Q: What does hybrid DFT (HSE06) give for K3IrO5 (P3121)?
A: The calculated least direct gap is 2.24 eV.

Task: estimate the hybrid DFT (HSE06) result for orthorhombic Sc6FeZn5 (Immm) (remark: doubtful: it includes the strain energy of another functional's geometry).
Answer: formation energy -0.27 eV per atom